Calculated properties

According to DFT-r2SCAN, Cu$_{2}$HgSiSe$_{2}$Te$_{2}$ (space group C2) has an energy relative to the ordered Fmm2 structure of 22.45 meV/atom.